First-principles data

## BeLaMgN4P (space group P3_1)
r²SCAN+U, at the ground state's structure results
estimated depth of the Ce³⁺ 5d level below the conduction band edge: 0.36 eV

## GaLiN4PY (space group I-4)
PBEsol, at the ground state's structure results
estimated depth of the Ce³⁺ 5d level below the conduction band edge: 0.67 eV